Calculated properties

Y6Pt2S (space group #14) by DFT (r2SCAN) => DOS(EF) 0.82 per eV per atom